Computed values

At the MACE-MPA-0 (machine-learned potential) level, monoclinic BaSrGeAs$_{2}$ [P2$_{1}$, #4] shows a unit-cell volume of 606.1 Å³ and a number of formula units Z of 4.

According to r2SCAN+rVV10, Nb3I7Br [Cm] has a unit-cell volume of 694.1 Å³ and a number of atoms in the cell of 22.

At the r²SCAN level, LuZnGaO4 [R3m] shows a unit-cell volume (hexagonal axes) of 250.9 Å³ and a number of atoms in the cell of 21.

According to GGA-PBE, cubic Tl$_{2}$TiCl$_{6}$ [Fm$\bar{3}$m, #225] has a unit-cell volume (36 atoms) of 1023 Å³.

According to GGA-PBEsol, tetragonal V$_{5}$Ge$_{3}$ [I4/mcm, #140] has a unit-cell volume of 428.2 Å³ and a number of formula units Z of 4.

According to HSE06+D3, ZrSn2S4Se2 [C2/m] has a unit-cell volume of 439.6 Å³ and a number of atoms in the cell of 18.

According to r2SCAN+rVV10, orthorhombic RbNiO$_{2}$ [Pmmn, #59] has a unit-cell volume of 118.7 Å³, a number of formula units Z of 2 and a volume per atom of 14.84 Å³.

According to HSE06, orthorhombic HgZn$_{2}$SeTe$_{2}$ [C222, #21] has a unit-cell volume of 312.2 Å³ and a number of atoms in the cell of 12.

At the MACE-MPA-0 (machine-learned potential) level, Hf2InTe4 [P2/m] shows a unit-cell volume (Z = 1) of 238.0 Å³.

At the MACE-MPA-0 (machine-learned potential) level, tetragonal RuAl$_{2}$ [I4/mmm, #139] shows a unit-cell volume of 82.72 Å³ and a number of atoms in the cell of 6.

According to r²SCAN, monoclinic Mg$_{2}$SnCdSe$_{4}$ [C2/m, #12] has a unit-cell volume (Z = 2) of 366.3 Å³.

According to r2SCAN+D3(BJ)-ATM, triclinic C$_{6}$H$_{14}$N$_{4}$O$_{4}$Se$_{2}$ [P$\bar{1}$, #2] has a unit-cell volume of 320.8 Å³ and a number of atoms in the cell of 30.